Calculated properties

## Pb3Hg2SeTe4 (R-3m)
PBEsol0 results
volume: 29.7 A^3/atom

## MgMo2O5 (Cmcm)
r2SCAN+U results
E_form: -2.21 eV/atom

## KMnPuS3 (Cmcm)
HSE06 hybrid DFT results
calculated energy band gap: 2.60 eV

## In(101)/B-type pentoxide-type Nb2O5(111) interface
r2SCAN+rVV10 results
film–substrate separation: 2.11 Å